ZnSiAsP (Cc), (20-1) surface, ending in SiAs over ZnP, from the bulk band edges
functional: HSE
surface ionization energy: 5.67 eV

HfZrTiNiPd<sub>3</sub>As<sub>4</sub> (#6)
functional: r²SCAN
states at the Fermi level: 0.10 per eV per atom

Bi<sub>2</sub>ScCrO<sub>6</sub> (#14)
functional: r2SCAN+U
mean electron effective mass: 0.62 electron masses

Hf<sub>4</sub>S<sub>7</sub>Se (#8), atomically thin sheet, 2 layers thick
functional: r2SCAN+D3(BJ)
surface electron affinity: 5.10 eV

PuAm<sub>6</sub>O<sub>12</sub> (#148)
functional: HSE
calculated gap of one spin: 5.34 eV

Sc<sub>2</sub>ZrGa<sub>2</sub> (#127)
functional: r²SCAN
calculated band gap: 0.00 eV

Rb<sub>2</sub>CoCrS<sub>4</sub> (#70)
functional: r2SCAN+rVV10
hole mass (along a): 1.5 m_e
hole mass (along b): 17 m_e
hole mass (along c): 37 m_e

MoMn<sub>3</sub>Ge<sub>2</sub>C<sub>2</sub> (#156)
functional: r2SCAN+rVV10
net magnetic moment: 0.76 μB per atom

MgHfZrAg (P4mm)
functional: HSE
remark: doubtful: it includes the strain energy of another functional's geometry
formation energy: -0.12 eV per atom

Mg<sub>4</sub>Hg<sub>2</sub>Se<sub>4</sub>TeS (#8)
functional: GGA-PBEsol
lowest optical phonon at the zone centre (negative if imaginary): 22.41 cm⁻¹

TlCrBrCl<sub>2</sub> (#123)
functional: r2SCAN+U+rVV10
field gradient Vzz (Cl): 12.5 ×10²¹ V/m²
field gradient's asymmetry (Cl): 0.08
quadrupole coupling size (Cl): 24.7 MHz
highest NQR line (Cl): 12.4 MHz

ZrCo<sub>2</sub>Ga<sub>3</sub> (#63)
functional: r²SCAN
quadrupole coupling size (Co): 9.84 MHz
highest NQR line (Co): 2.03 MHz

AgZnAsO4 (I-4), Ag on Zn's site, in equilibrium with the phases into which the crystal would decompose
functional: r2SCAN with HSE06 band edges
remark: further charges may be stable
formation energy with Fermi level at valence band top (charge 0): 1.24 eV
formation energy with Fermi level at valence band top (charge -1): 2.62 eV

AuGaSeS (#5)
functional: GGA-PBEsol
mean electronic relative permittivity: 7.650
long-wavelength refractive index (mean over directions): 2.766

SrLa2PtO6 (P21/c)
functional: r2SCAN shifted to the HSE06 gap
refractive index at 589 nm (at 45° from c): 2.15
refractive index at 589 nm (at 11° from a): 2.18
refractive index at 589 nm (along b): 2.20

sapphire (Al<sub>2</sub>O<sub>3</sub>), Hf<sub>Al</sub> center
functional: HSE
net spin moment (charge +1): 0 μB
net spin moment (charge 0): 1 μB
net spin moment (charge -1): 0 μB

Si2ON2 (Cmc21), interstitial Au
functional: r2SCAN with HSE06 band edges
transition level above valence band (+1/0): 3.58 eV
transition level below conduction band (+1/0): 3.03 eV
transition level above valence band (0/-1): 3.98 eV
transition level below conduction band (0/-1): 2.63 eV

AgBS2 (P21)
functional: r²SCAN
remark: signs depend on the cell's orientation
electrons' part of the Pockels coefficient (r43): -4.52 pm/V
electrons' part of the Pockels coefficient (r32): -3.81 pm/V
electrons' part of the Pockels coefficient (r22): 1.25 pm/V
electrons' part of the Pockels coefficient (r12): -1.02 pm/V
electrons' part of the Pockels coefficient (r63): -0.20 pm/V
electrons' part of the Pockels coefficient (r61): -0.89 pm/V

Sc<sub>2</sub>H<sub>2</sub>FBr<sub>3</sub> (#156)
functional: LDA
remark: doubtful: it includes the strain energy of another functional's geometry
formation energy: -2.07 eV per atom

Ag<sub>2</sub>CdSiTeS<sub>3</sub> (#8)
functional: r²SCAN
elastic constant (C44): 22.6 GPa
elastic constant (C55): 17.5 GPa
elastic constant (C66): 10.1 GPa
elastic constant (C15): 0.3 GPa
elastic constant (C25): 0.5 GPa
elastic constant (C35): 2.1 GPa

Y<sub>2</sub>CSe (#194)
functional: r2SCAN+rVV10
density: 5.54 g/cm³
energy above competing phases: 13 meV/atom
cohesive energy: 6.20 eV/atom

KCaCrBr<sub>6</sub> (#163)
functional: r2SCAN+U+rVV10
nearest neighbours (Cr–Br): 2.53 Å
nearest neighbours (Ca–Br): 2.87 Å
nearest neighbours (K–Br): 3.21 Å

BaCu<sub>2</sub>O<sub>4</sub> (#65)
functional: r2SCAN+U
density: 4.98 g/cm³
energy above competing phases: -24 meV/atom

orthorhombic Gd<sub>2</sub>TiO<sub>5</sub>, temperature: 300
functional: HSE
remark: without scattering by spins
lattice thermal conductivity in its best direction at 300 K by the Boltzmann equation in HSE06: 8.58 W/(m K)
mean lattice thermal conductivity with one isotope of each element at 300 K by the Boltzmann equation in HSE06: 6.25 W/(m K)
lattice thermal conductivity along a at 300 K by the Boltzmann equation in HSE06: 4.86 W/(m K)
lattice thermal conductivity along b at 300 K by the Boltzmann equation in HSE06: 8.58 W/(m K)
lattice thermal conductivity along c at 300 K by the Boltzmann equation in HSE06: 5.20 W/(m K)